DFT results

When CaGaO(BO3) [Ccc2] is calculated with r²SCAN (remark: signs depend on the cell's orientation), the lattice contribution to the linear electro-optic coefficient r33 is 0.74 pm/V, the lattice contribution to the linear electro-optic coefficient r23 is -0.44 pm/V, the lattice contribution to the linear electro-optic coefficient r42 is -0.39 pm/V, the lattice contribution to the linear electro-optic coefficient r13 is -0.18 pm/V and the lattice contribution to the linear electro-optic coefficient r51 is -0.17 pm/V.
When KThO(AsO4) [C2/c] is calculated with r²SCAN, the K 3p orbital occupancy per atom is 6.0, the centre of gravity of the occupied K 3p states with respect to the top of the valence band is -11.99 eV, the Th 6d orbital occupancy per atom is 1.4, the centre of gravity of the occupied Th 6d states with respect to the top of the valence band is -3.08 eV, the Th 5f orbital occupancy per atom is 0.7 and the centre of gravity of the occupied Th 5f states with respect to the top of the valence band is -1.77 eV.
We ran HSE06+SOC on CB electrons in ε-Ag2V4O11 and found that its absolute Seebeck coefficient S(T = 300 K) at doping level N = 1e+18 cm⁻³ is -633 μV/K, its absolute Seebeck coefficient S(T = 300 K) at doping level N = 1e+19 cm⁻³ is -435 μV/K, its absolute Seebeck coefficient S(T = 300 K) at doping level N = 1e+20 cm⁻³ is -238 μV/K and its absolute Seebeck coefficient S(T = 300 K) at doping level N = 1e+21 cm⁻³ is -61 μV/K.
When Ti4Mo3Ir [Pmmm] is calculated with r²SCAN, the bulk modulus B_0 is 198 GPa.
We ran MACE-MPA-0 (machine-learned potential) on BeMnTe2 [I-42d] (remark: not the ground state) and found that its bulk modulus B_0 is 48 GPa.
We ran HSE06 on γ-LiV2O5 and found that its largest absolute integrated magnetization in any V atomic sphere is 0.67 μB.
We ran r2SCAN+SOC on holes in BaYCuSe3 [Cmcm] (remark: The undoped crystal's own electrons and holes change the coefficient by 10 μV/K or more up to 10¹⁸ per cm³ at 900 K, and the second set's often at heavier doping and lower temperature too. Those values hang on the gap, and on giving electrons and holes the same relaxation time. r2SCAN usually makes a gap too narrow. HSE06 gives these bands a gap of 1.68 eV) and found that its absolute Seebeck coefficient S(T = 900 K) at doping level N = 1e+18 cm⁻³ is 652 μV/K, its absolute Seebeck coefficient S(T = 900 K) at doping level N = 1e+19 cm⁻³ is 465 μV/K, its absolute Seebeck coefficient S(T = 900 K) at doping level N = 1e+20 cm⁻³ is 276 μV/K and its absolute Seebeck coefficient S(T = 900 K) at doping level N = 1e+21 cm⁻³ is 122 μV/K.
We ran PET-OMat-S (machine-learned potential) on VB3 [R-3m] and found that its frequency of the lowest Γ-point optical mode (negative values denote imaginary frequencies) is 328.9 cm-1.